## RuCoSr3O6 (space group C2/c), neutral O vacancy, site 8f at 0.12 0.09 0.91, O-rich
r2SCAN+U results
Δμ_tot: 0.0 μ_B

## MoWSe4 (space group P-6m2), neutral Mo vacancy, Mo-rich
r2SCAN+rVV10 results
Δμ_tot: 0.0 μ_B